First-principles data

According to HSE06, Sr2HfO4 in P42/ncm has a calculated lowest direct bandgap of 5.49 eV.
According to r2SCAN, the 121Sb Mössbauer resonance in Cu₂MnSb in P4/mmm, No. 123 has an isomer shift (IS) at the Sb site relative to InSb of 1.16 mm/s, an e²qQ for Sb of -4.28 mm/s, an antimony electric field gradient (Vzz) of 9.77 ×10²¹ V/m² and an EFG asymmetry parameter η at the Sb site of 0.00.
At the r2SCAN level, TmPdZn in Pnma shows a palladium electric field gradient (Vzz) of 12.3 ×10²¹ V/m², an EFG asymmetry parameter η at the Pd site of 0.94, an absolute value of eQV_zz/h at the palladium nucleus of 197 MHz, a highest pure quadrupole resonance frequency of palladium of 52.6 MHz, a zinc electric field gradient (Vzz) of -2.82 ×10²¹ V/m² and an EFG asymmetry parameter η at the Zn site of 0.17.
At the PBEsol level, Nb₂Ge in P4/nmm, No. 129 shows a density of states within about 0.2 eV of the Fermi energy of 0.545 states/eV per atom, an unscreened plasma energy averaged over polarisation directions of 4.372 eV, a free-carrier plasma energy in the ab plane of 4.731 eV, a c-axis Drude plasma frequency of 3.544 eV, a ⟨ρλ⟩ (orientational average) of 13.26 10⁻¹⁶ Ω m² and a bulk resistivity × MFP, basal plane of 12.04 10⁻¹⁶ Ω m².
At the r2SCAN level, Zr₃Ir₂Zn in Pmma, No. 51 shows an interband part of Im ε(ω) at a photon energy of 3 eV of 15 and an interband part of Im ε(ω) at a photon energy of 5 eV of 13.
At the r2SCAN level, Na3LiZr2O6 in C2/m shows an absolute value of eQV_zz/h at the zirconium nucleus of 18.3 MHz and a highest pure quadrupole resonance frequency of zirconium of 5.49 MHz.
At the r2SCAN level, Tm₅Re₂O₁₂ in C2/m, No. 12 shows a rhenium electric field gradient (Vzz) of 21.6 ×10²¹ V/m², an EFG asymmetry parameter η at the Re site of 0.59, an absolute value of eQV_zz/h at the rhenium nucleus of 1012 MHz and a highest pure quadrupole resonance frequency of rhenium of 287 MHz.
At the HSE06+D3 level, Al₆Se₅S in P3m1, No. 156 shows a calculated smallest valence-to-conduction band gap at the same k-point of 3.174 eV and a mh* (harmonic average over directions) of 0.584 m_e.
At the r2SCAN level, NaTa₃N₅ in Cmcm, No. 63 shows an interband part of Im ε(ω) at a photon energy of 3 eV of 5.3 and an interband part of Im ε(ω) at a photon energy of 5 eV of 9.2.
At the r2SCAN+rVV10 level, cubic LaCd (110) on a hexagonal BaAg₅ (112̄1) substrate shows a work of interfacial separation of 1.62 J/m², a closest atomic contact across the interface of 2.79 Å and a Φ(LaCd) − Φ(BaAg₅) of -0.15 eV.
According to HSE06, Ba₂MnSe₃ in Pnma, No. 62 has an optical dielectric constant of 5.31, a refraction index of 2.31, a birefringence of 0.030, a reflectivity below the band gap of 0.156 and an electronic contribution to the polarizability of 25.4 Å³ per formula unit.
At the r2SCAN with HSE06 band edges level, substitutional Mg on the Na site in NaLuS₂ (sodium lutetium sulfide) in R3̄m, No. 166 (at the allowed chemical potentials that minimize its formation energy) (remark: further charges may be stable) shows a ΔHf (EF = E_VBM + Eg/2) of -0.75 eV.